First-principles data

tetragonal Nb4O5(201) deposited on trigonal MgAl2C2(0001) by r²SCAN+rVV10 => shortest nearest-neighbour distance across the interface 1.77 angstrom, interface dipole barrier 0.366 eV
rhombohedral CaCO3(0001) deposited on hexagonal WSe2(0001) by r²SCAN+rVV10 => shortest nearest-neighbour distance across the interface 3.04 angstrom, interface dipole barrier 0.0623 eV
cubic Ir(100) deposited on rhombohedral RbLaO2(10-14) by r²SCAN+rVV10 => shortest nearest-neighbour distance across the interface 2.04 angstrom, interface dipole barrier 3.82 eV
hexagonal V2AlC(0001) deposited on rhombohedral BaTiF6(11-20) by r²SCAN+rVV10 => shortest nearest-neighbour distance across the interface 1.95 angstrom, interface dipole barrier 0.45 eV
tetragonal Nb4O5(100) deposited on hexagonal BeO(11-20) by r²SCAN+rVV10 => shortest nearest-neighbour distance across the interface 1.58 angstrom, interface dipole barrier 0.49 eV
R-3m PtTe(0001) on Pn-3m SiC2N4(100) by r²SCAN+rVV10 => shortest nearest-neighbour distance across the interface 2.13 angstrom, interface dipole barrier -1.96 eV
I4/mmm TiH2(101) on Pmc21 ScAlN2(010) [wurtzite (10-10)] by r²SCAN+rVV10 => shortest nearest-neighbour distance across the interface 1.99 angstrom, interface dipole barrier 2.21 eV
hexagonal Ti(10-10) deposited on tetragonal Mn2Au(110) by r²SCAN+rVV10 => shortest nearest-neighbour distance across the interface 2.70 angstrom
tetragonal Nb3Si2(111) deposited on cubic K2O(110) by r²SCAN+rVV10 => shortest nearest-neighbour distance across the interface 1.88 angstrom, interface dipole barrier 3.32 eV
tetragonal FePt(001) deposited on tetragonal CuInTe2(001) by r²SCAN+rVV10 => shortest nearest-neighbour distance across the interface 2.59 angstrom, interface dipole barrier -0.899 eV
Aem2 Ta3S2(010) on Cmce BaSiN2(010) by r²SCAN+rVV10 => shortest nearest-neighbour distance across the interface 3.38 angstrom, interface dipole barrier 3.02 eV
I-42d AgInTe2(001) on F-43m InSb(100), fit 2 by r²SCAN+rVV10 => smallest atom-to-atom distance between the two slabs 2.72 angstrom
tetragonal BaZrN2(001) deposited on cubic InP(100) by r²SCAN+rVV10 => shortest nearest-neighbour distance across the interface 1.72 angstrom
cubic VRh3(110) deposited on cubic Cu3NbS4(110) by r²SCAN+rVV10 => shortest nearest-neighbour distance across the interface 2.26 angstrom, interface dipole barrier -1.73 eV
tetragonal La2BiO2(101) deposited on tetragonal AgYTe2(101) by r²SCAN+rVV10 => shortest nearest-neighbour distance across the interface 2.06 angstrom, interface dipole barrier -2.19 eV
cubic Ir(111) deposited on rhombohedral CaSnO3(0001) by r²SCAN+rVV10 => shortest nearest-neighbour distance across the interface 2.95 angstrom, interface dipole barrier 2.16 eV
Fm-3m TiN(100) on Cm AlGa3N4(010) [wurtzite (11-20)] by r²SCAN+rVV10 => shortest nearest-neighbour distance across the interface 2.00 angstrom, interface dipole barrier -1.18 eV
tetragonal In(101) deposited on cubic CeO2(111) by r²SCAN+rVV10 => shortest nearest-neighbour distance across the interface 2.24 angstrom, interface dipole barrier -0.52 eV
cubic TmMg(110) deposited on rhombohedral Bi2GeTe4(0001) by r²SCAN+rVV10 => shortest nearest-neighbour distance across the interface 2.75 angstrom, interface dipole barrier -0.436 eV
hexagonal SrPd5(10-10) deposited on tetragonal InGaP2(001) [zincblende (100)] by r²SCAN+rVV10 => shortest nearest-neighbour distance across the interface 2.24 angstrom, interface dipole barrier 1.17 eV
cubic MgSe(100) deposited on cubic C(100) by r²SCAN+rVV10 => shortest nearest-neighbour distance across the interface 1.96 angstrom
cubic Mo(111) deposited on orthorhombic Sr3As4(010) by r²SCAN+rVV10 => shortest nearest-neighbour distance across the interface 2.48 angstrom, interface dipole barrier 0.76 eV
Ia-3d Y3Al5O12(110) on F-43m ZnTe(110) by r²SCAN+rVV10 => shortest nearest-neighbour distance across the interface 1.92 angstrom
Pm-3m NbO(110) on Imma Zn2SnO4(010) [spinel (110)], fit 2 by r²SCAN+rVV10 => shortest nearest-neighbour distance across the interface 1.81 angstrom, interface dipole barrier -2.00 eV